DFT-PBE run on vacancy-ordered double perovskite K2TiCl6 (Fm-3m) finished: cell volume = 1012 Å³, number of formula units Z = 4, volume per atom = 28.12 Å³
DFT-r2SCAN run on Ba2PCl (R-3m) finished: volume of the unit cell (hexagonal axes) = 426.8 Å³, number of atoms in the cell = 12, volume per atom = 35.57 Å³
DFT-r2SCAN run on Sc6NpO12 (R-3) finished: unit cell volume (hexagonal axes, Z = 3) = 673.7 Å³, volume per atom = 11.82 Å³
PET-OMat-S (machine-learned potential) run on MgTiPdIn (P4mm) finished: unit cell volume = 74.27 Å³, number of atoms in the cell = 4
DFT-HSE06 run on LaY3Se6 (Fdd2) finished: cell volume (Z = 8) = 2431 Å³
PET-OMat-S (machine-learned potential) run on ZrRuCoP2 (I-4m2) finished: cell volume V = 137.8 Å³, number of formula units Z = 2
TM run on RbCuO2 (Cmcm) finished: volume of the unit cell = 306.9 Å³, number of formula units Z = 4
DFT-r2SCAN run on SrPdP6 (C2/m) finished: unit cell volume (16 atoms) = 346.9 Å³, volume per atom = 21.68 Å³
RPBE run on ScZnAlC2 (P-4m2) finished: unit cell volume (5 atoms) = 69.68 Å³
r2SCAN+rVV10 run on LaYO2(O2) (P21/m) finished: unit-cell volume = 167.4 Å³, number of atoms in the cell = 12
DFT (LDA) run on wurtzite InSb (P63mc) finished: conventional cell volume = 133.9 Å³, number of formula units Z = 2, volume per atom = 33.48 Å³
DFT (LDA) run on Al2BiSbTe4 (P2/m) finished: cell volume = 214.5 Å³, number of formula units Z = 1
DFT (LDA) run on Y2S2Te (Immm) finished: conventional cell volume (10 atoms) = 280.9 Å³
DFT-PBEsol run on B2 LaAg finished: conventional cell volume = 52.82 Å³, number of atoms in the cell = 2
DFT-PBEsol run on NbFeSb (P63mc) finished: unit cell volume = 99.51 Å³, number of formula units Z = 2, volume per atom = 16.58 Å³
DFT-PBEsol run on half-Heusler MgCuSb finished: unit cell volume (12 atoms) = 233.9 Å³
DFT-PBEsol run on TiTa5Re10N24 (C2/m) finished: unit cell volume (Z = 2) = 868.0 Å³
r2SCAN+rVV10 run on Ag2GaTe3 (Cc) finished: unit cell volume = 726.2 Å³, number of atoms in the cell = 24
HISS run on Ta8Pb (I4/mmm) finished: unit cell volume = 335.3 Å³, number of atoms in the cell = 18
r2SCAN+D3(BJ) run on Rb2ZrBr6 (Fm-3m) finished: cell volume = 1202 Å³, number of formula units Z = 4
PBEsol+D3 run on SrMg2P2 (P-3m1) finished: unit-cell volume = 112.7 Å³, number of atoms in the cell = 5
PET-OMat-S (machine-learned potential) run on MgGeP2 (R-3m) finished: unit cell volume (hexagonal axes) = 217.1 Å³, number of atoms in the cell = 12
PET-OMAD-S+D3(BJ) (machine-learned potential) run on LiVSe2 (R3m) finished: conventional cell volume (hexagonal axes) = 185.9 Å³, number of formula units Z = 3
DFT-r2SCAN run on Cu4MgO3 (P-1) finished: unit cell volume = 188.5 Å³, number of atoms in the cell = 16
DFT-r2SCAN run on PbGe3Te4 (R3m) finished: volume of the unit cell (hexagonal axes, 24 atoms) = 741.9 Å³
DFT-PBEsol run on W8CoNiSi2 (P422) finished: volume of the conventional unit cell = 168.6 Å³, number of formula units Z = 1
EAM (force field) run on Ti2Ag (I4/mmm) finished: cell volume V (6 atoms) = 107.4 Å³, volume per atom = 17.90 Å³
DFT-r2SCAN run on SrPd3Si (P4/nmm) finished: conventional cell volume (Z = 2) = 189.1 Å³
rev-vdW-DF2 run on PtGeSe (Pca21) finished: unit cell volume = 230.2 Å³, number of atoms in the cell = 12
DFT-r2SCAN run on Ni5SnAs2 (Immm) finished: conventional cell volume (16 atoms) = 214.6 Å³, volume per atom = 13.41 Å³
DFT-PBEsol run on FeGa2 (Fm-3m) (remark: not the ground state; doubtful) finished: volume of the unit cell = 176.5 Å³, number of atoms in the cell = 12
DFT-r2SCAN run on Mg4Hg2STe5 (P3m1) finished: unit-cell volume (Z = 1) = 310.6 Å³